Computed values

crystal  space group  system  functional  remark  ⟨v_F⟩ [10⁵ m/s]
GaCdPt2  P4/mmm, #123  -  r2SCAN meta-GGA  doubtful  8.268
Si3Sn  Pm-3m  -  DFT-LDA  -  10.83
YLa2Ag  I-4m2, #119  -  mBEEF  -  2.578
InCuNi2  P4/mmm, #123  -  HSE06 hybrid DFT  doubtful  6.998
TaSi  Cmcm, #63  -  DFT (PBEsol)  doubtful  5.560
anti-CdI2-type Ta2C  -  +1.2% shear strain between [11-20] and [1-100]  LDA (VWN)  doubtful  3.925
SnIn  Pmmn, #59  -  SG4  doubtful  9.594
ZnAgYCa  F-43m, #216  -  r2SCAN+rVV10  doubtful  5.072